Calculated properties

* CrAsO$_4$ (chromium arsenate) (space group I4$_1$md, tetragonal), start: r²SCAN: spin-polarised G₀W₀@r2SCAN E(lowest empty d) − E$_{CBM}$ (G0W0, r2SCAN starting point) 1.45 eV